At the r²SCAN+D4 level, CuSbCl4 (space group I4_1/a) shows a volume of the unit cell of 534.0 Å³, a number of atoms in the cell of 24 and a volume per atom of 22.25 Å³. At the r²SCAN+rVV10 level, HgBiCsBr6 (space group P312) shows a volume of the unit cell of 364.1 Å³, a number of formula units Z of 1 and a volume per atom of 40.46 Å³. According to MACE-MPA-0 (machine-learned potential), spinel-type AlFe2O4 has a volume of the unit cell of 601.5 Å³ and a number of formula units Z of 8. According to MS1, InAu5PdSb (space group Amm2) has a unit cell volume (16 atoms) of 285.8 Å³. According to DFT (r2SCAN), NiSrC (space group Cmce) has a volume of the unit cell of 887.0 Å³, a number of atoms in the cell of 48 and a volume per atom of 18.48 Å³. According to r²SCAN+rVV10, Rb2EuCuCl6 (space group I4/mmm) has a volume of the conventional unit cell of 552.4 Å³ and a number of formula units Z of 2. At the DFT (r2SCAN) level, Sn6Au2Rh4Hf5 (space group Cm) shows a volume of the conventional unit cell of 756.5 Å³ and a number of atoms in the cell of 34. According to PET-OMAD-S (machine-learned potential), β-tin (space group I4_1/amd) has a cell volume V (4 atoms) of 107.1 Å³. At the DFT-PBE level, BaGa2As2 (space group R-3m) shows a unit cell volume (hexagonal axes, Z = 3) of 402.1 Å³ and a volume per atom of 26.81 Å³. At the DFT (LDA) level, alpha-magnesium bismuthide shows a volume of the unit cell of 136.3 Å³ and a number of formula units Z of 1. According to DFT (r2SCAN), TiTa3N6 (space group P-6m2) has a volume of the unit cell (Z = 1) of 139.1 Å³. At the DFT (r2SCAN) level, TcSn2O6 (space group P4_2/mnm) shows a cell volume of 212.6 Å³ and a number of formula units Z of 2. According to DFT (r2SCAN), Co6Pd2B (space group P4/mmm) has a unit cell volume of 106.9 Å³ and a number of formula units Z of 1. At the r²SCAN+rVV10 level, 1T-VSeS shows a volume of the unit cell of 57.24 Å³, a number of formula units Z of 1 and a volume per atom of 19.08 Å³. At the SevenNet-l3i5 (machine-learned potential) level, SnAlLiS4 (space group I-4) shows a cell volume V of 336.4 Å³ and a number of formula units Z of 2. According to DFT (r2SCAN), GaIn2Cs3Sb12 (space group C2) has a cell volume V of 1497 Å³ and a number of formula units Z of 2.